DFT results

r²SCAN predicts that the Mo/InAlP2 (001) interface has a γ_int of 0.741 J/m^2.
r²SCAN gives the NbCo2/ZnO (0001) interface a γ_int of -0.65 J/m^2.
r²SCAN predicts that the CoSi2/Si (100) interface, with segregated Pt has a γ_int of 0.79 J/m^2.
r²SCAN gives the TiS/AlGaN2 (0001) interface a γ_int of -0.08 J/m^2.
r²SCAN predicts that the TiAl/CdTe (110) interface has a γ_int of 0.845 J/m^2.
r²SCAN predicts that the RuO2/4H-SiC (000-1) interface has a γ_int of -3.28 J/m^2.
r²SCAN predicts that the GdSi2/AlN (0001) interface has a γ_int of 1.16 J/m^2.
r²SCAN gives the CaBi2/Si (111) interface a γ_int of 0.33 J/m^2.
r²SCAN gives the Sc/Ge (100) interface a γ_int of -3.70 J/m^2.
r²SCAN predicts that the Hf2Pd/GaN (000-1) interface has a γ_int of -0.75 J/m^2.
r²SCAN predicts that the ZrGa2/ZnTe (110) interface has a γ_int of 0.86 J/m^2.
r²SCAN predicts that the NiAs/CdS (0001) interface has a γ_int of 0.76 J/m^2.
r²SCAN gives the VSi2/Si (110) interface, with segregated Al a γ_int of 1.53 J/m^2.
r²SCAN predicts that the YNi/4H-SiC (000-1) interface has a γ_int of 1.03 J/m^2.
r²SCAN gives Ta on 4H-SiC(0001) a γ_int of 0.94 J/m^2.
r²SCAN predicts that the ZrAl3/InAlP2 (110) interface has a γ_int of 0.58 J/m^2.
r²SCAN gives the Ti/c-BN (110) interface a γ_int of 1.38 J/m^2.
r²SCAN predicts that the Cd/AlAs (001) interface has a γ_int of 0.650 J/m^2.
r²SCAN gives the TiSi2/Si (111) interface, with segregated Ge a γ_int of 1.33 J/m^2.
r²SCAN gives ZrN on H-terminated diamond(001) a γ_int of 1.55 J/m^2.
r²SCAN gives the Rh3Se8/AlN (0001) interface a γ_int of 2.07 J/m^2.
r²SCAN predicts that ZrRuSi on Cd2SeTe(001) has a γ_int of 0.49 J/m^2.
r²SCAN gives Y2In on AlN(0001) a γ_int of 1.32 J/m^2.
r²SCAN gives TaSi2 on Si(110), with segregated Ca a γ_int of 1.35 J/m^2.
r²SCAN gives CoSi2 on Cd2SeTe(110) a γ_int of 1.52 J/m^2.
r²SCAN predicts that the CuAl/BAs (001) interface has a γ_int of 1.21 J/m^2.
r²SCAN gives the Ni2Si/InAlAs2 (001) interface a γ_int of 1.37 J/m^2.
r²SCAN gives the CoAl/AlP (110) interface a γ_int of 1.49 J/m^2.
r²SCAN gives Y3Ge5 on 4H-SiC(000-1) a γ_int of 1.55 J/m^2.
r²SCAN predicts that PtSi on Ga2AsSb(110) has a γ_int of 0.663 J/m^2.
r²SCAN gives the HfSi2/diamond (110) interface a γ_int of 3.50 J/m^2.
r²SCAN predicts that SrVO3 on AlAs(001) has a γ_int of -1.68 J/m^2.